Cs2LiAlCl6 (space group Fm-3m) by HSE06 -> magnetic moment 0.00 μB per formula unit
TiHg (space group No. 129) by r2SCAN (remark: other calculations of this phase find no net moment) -> magnetic moment 0.51 μB per formula unit
Ca$_{11}$Al$_{14}$O$_{32}$ (space group No. 5) by r2SCAN -> magnetic moment 0.00 μB/formula unit
CaZn3Al2 (space group P6/mmm) by r2SCAN -> magnetic moment 0.00 μB/formula unit
Ta$_6$CrGa (space group No. 200) by r2SCAN (remark: another spin order may be lower) -> magnetic moment 1.09 μB per formula unit
filled beta-cristobalite-type CsTaN$_2$ by r2SCAN -> magnetic moment 0.00 μB per formula unit
PtRh$_2$O$_5$ (space group No. 15) by r2SCAN -> total magnetic moment 0.00 μB/formula unit
LaTiO$_2$Te (space group No. 123) by PBE -> net moment per formula unit 0.13 μB